## zincblende aluminium phosphide in #216
r²SCANh results
magnetic moment per formula unit: 0.00 μB